First-principles data

Li2PdO2 (Immm) | r²SCAN + SOC | undoped Seebeck coefficient at 900 K in the density-of-states scattering model: -812 μV K⁻¹
pyrite-type PtP2 (Pa-3) | r²SCAN + SOC | undoped Seebeck coefficient at 600 K in the density-of-states scattering model: 318 μV K⁻¹ | undoped Seebeck coefficient at 900 K in the density-of-states scattering model: 469 μV K⁻¹
Ge4Te3Se (R3m) | HSE06 + SOC | undoped Seebeck coefficient at 300 K in the density-of-states scattering model: -299 μV K⁻¹ | undoped Seebeck coefficient at 600 K in the density-of-states scattering model: -172 μV K⁻¹ | undoped Seebeck coefficient at 900 K in the density-of-states scattering model: -114 μV K⁻¹
tetradymite-type Sb2Te2Se (R-3m) | r²SCAN + SOC (remark: The undoped crystal's own electrons and holes change the coefficient by 10 μV/K or more up to 10¹⁸ per cm³ at 300 K, up to 10¹⁹ at 600 K and up to 10²⁰ at 900 K, and the second set's often at heavier doping and lower temperature too. Those values hang on the gap, and on giving electrons and holes the same relaxation time. r2SCAN usually makes a gap too narrow. HSE06 gives these bands a gap of 0.03 eV) | undoped Seebeck coefficient at 900 K in the density-of-states scattering model: -27 μV K⁻¹
Ba2ZnZrS5 (Cmc21) | r²SCAN + SOC (remark: The undoped crystal's own electrons and holes change the coefficient by 10 μV/K or more up to 10¹⁸ per cm³ at 900 K, and the second set's often at heavier doping and lower temperature too. Those values hang on the gap, and on giving electrons and holes the same relaxation time. r2SCAN usually makes a gap too narrow. HSE06 gives these bands a gap of 1.78 eV) | undoped Seebeck coefficient at 600 K in the density-of-states scattering model: -886 μV K⁻¹ | undoped Seebeck coefficient at 900 K in the density-of-states scattering model: -673 μV K⁻¹
Sr2CuZn2P3 (P63/mmc) | r²SCAN + SOC (remark: The undoped crystal's own electrons and holes change the coefficient by 10 μV/K or more up to 10¹⁹ per cm³ at 600 K and up to 10²⁰ at 900 K, and the second set's often at heavier doping and lower temperature too. Those values hang on the gap, and on giving electrons and holes the same relaxation time. r2SCAN usually makes a gap too narrow. HSE06 gives these bands a gap of 0.81 eV) | undoped Seebeck coefficient at 300 K in the density-of-states scattering model: 340 μV K⁻¹ | undoped Seebeck coefficient at 600 K in the density-of-states scattering model: 215 μV K⁻¹ | undoped Seebeck coefficient at 900 K in the density-of-states scattering model: 195 μV K⁻¹
MgHgCd2S4 (I-42m) | r²SCAN + SOC | undoped Seebeck coefficient at 900 K in the density-of-states scattering model: -894 μV K⁻¹
AuN2Te (P-1) | HSE06 + SOC | undoped Seebeck coefficient at 600 K in the density-of-states scattering model: 484 μV K⁻¹ | undoped Seebeck coefficient at 900 K in the density-of-states scattering model: 324 μV K⁻¹
Ag2ZnSiTe4 (I-4) | r²SCAN + SOC (remark: The undoped crystal's own electrons and holes change the coefficient by 10 μV/K or more up to 10¹⁸ per cm³ at 900 K, and the second set's often at heavier doping and lower temperature too. Those values hang on the gap, and on giving electrons and holes the same relaxation time. r2SCAN usually makes a gap too narrow. HSE06 gives these bands a gap of 1.38 eV) | undoped Seebeck coefficient at 600 K in the density-of-states scattering model: -690 μV K⁻¹ | undoped Seebeck coefficient at 900 K in the density-of-states scattering model: -415 μV K⁻¹
β-stannous sulfide (Cmcm) | r²SCAN + SOC (remark: The undoped crystal's own electrons and holes change the coefficient by 10 μV/K or more up to 10¹⁸ per cm³ at 600 K and up to 10¹⁹ at 900 K, and the second set's often at heavier doping and lower temperature too. Those values hang on the gap, and on giving electrons and holes the same relaxation time. r2SCAN usually makes a gap too narrow. HSE06 gives these bands a gap of 0.55 eV) | undoped Seebeck coefficient at 300 K in the density-of-states scattering model: 278 μV K⁻¹ | undoped Seebeck coefficient at 600 K in the density-of-states scattering model: 96 μV K⁻¹ | undoped Seebeck coefficient at 900 K in the density-of-states scattering model: 20 μV K⁻¹
antiperovskite Y3AlC | HSE06 + SOC | undoped Seebeck coefficient at 300 K in the density-of-states scattering model: 14 μV K⁻¹ | undoped Seebeck coefficient at 600 K in the density-of-states scattering model: 12 μV K⁻¹ | undoped Seebeck coefficient at 900 K in the density-of-states scattering model: 0 μV K⁻¹
BaAu2P4 (Fddd) | HSE06 + SOC | undoped Seebeck coefficient at 600 K in the density-of-states scattering model: 218 μV K⁻¹ | undoped Seebeck coefficient at 900 K in the density-of-states scattering model: 279 μV K⁻¹